Co2NbB in Pnma, No. 62 was studied in DFT-r2SCAN (remark: the magnetic order is undecided), where its maximum magnetic moment on an individual atom equals 0.57 μ_B, its saturation magnetisation μ_0M_s equals 0.00 T, its spin polarization ratio at the Fermi energy (absolute value) equals 0.00 % and its energetic preference for ferromagnetism over the lowest-lying alternative ordering equals -3 meV per magnetic atom.